First-principles data

Q: What does r²SCAN give for cubic perovskite O₃RbTa?
A: The lattice mismatch strain on 4H-SiC(0001) (best symmetry-preserving match) is 6.5 %, the minimum matching area on 4H-SiC(0001) within 2% lattice mismatch is 164 Å², the lattice mismatch strain on 4H-SiC(0001) (best simple match that preserves symmetry) is 6.5 % and the epitaxial strain on 4H-SiC(0001) at the optimal simple lattice match is 6.5 %.